r2SCAN with HSE06 band edges run on ZnO [P63mc], V on Zn's site, site 2b at 1/3 2/3 0.83 (remark: further charges may be stable) finished: lattice relaxation energy for electron capture by the +3 charge state = 0.91 eV, avg. phonon energy (e⁻ capture at q = +3) = 72 meV, S (Huang–Rhys, lower bound) for e⁻ capture at q = +3 = 12.5
r2SCAN with HSE06 band edges run on Ag2 Ca1 O4 [I41/a], Ca antisite on the Ag site (remark: further charges may be stable) finished: lattice relaxation energy for hole capture by the -1 charge state = 0.17 eV, average phonon energy for hole capture in charge state -1 = 37 meV, lower limit on the Huang–Rhys factor for hole capture by a center of charge -1 = 4.6
r2SCAN with HSE06 band edges run on chalcopyrite CuAlSe2, Se antisite on the Al site finished: lattice relaxation energy for hole capture by the -1 charge state = 0.22 eV, average phonon energy for hole capture in charge state -1 = 17 meV, emission bandwidth at 300 K for hole capture by a center of charge -1 = 0.25 eV